Simulation summary

crystal, space group, theory, result
GeSi5N8, R-3m, GFN1-xTB (tight binding), volume of the unit cell (hexagonal axes) 386.5 Å³; number of formula units Z 3
V7Te, Im-3m, r2SCAN, volume of the unit cell (Z = 2) 224.8 Å³
ordered InP0.75Sb0.25, I-42m, r2SCAN, volume of the unit cell 445.8 Å³; number of atoms in the cell 16
ordered K0.5Rb0.5TlO, Cm, PET-OMat-S+D3(BJ) (machine-learned potential), volume of the unit cell (12 atoms) 294.0 Å³; volume per atom 24.50 Å³
InAlPAs, P3m1, GFN1-xTB (tight binding), volume of the unit cell 94.99 Å³; number of formula units Z 1; volume per atom 23.75 Å³
FeSi, P21/c, SevenNet-l3i5 (machine-learned potential), volume of the unit cell (Z = 4) 88.06 Å³; volume per atom 11.01 Å³
Fe5Ir, C2/m, PBEsol, volume of the unit cell (Z = 2) 140.6 Å³; volume per atom 11.71 Å³
CaCo2O4, Fd-3m, r2SCAN, volume of the unit cell 600.1 Å³; number of formula units Z 8